Task: estimate the PET-OMAD-S (machine-learned potential) result for Pd8PtMg3 (#166).
Answer: cell volume (hexagonal axes) 600.5 Å³ and number of atoms in the cell 36